{"compound": "Y6IrIn2", "space_group": "Amm2, orthorhombic", "method": "r2SCAN", "total spin mag. moment incl. SO coupling [μB per formula unit]": 2.47}
{"compound": "Ba5Pd2Sb", "space_group": "I4/mcm, tetragonal", "method": "r2SCAN", "total spin mag. moment incl. SO coupling [μB per formula unit]": 0.45}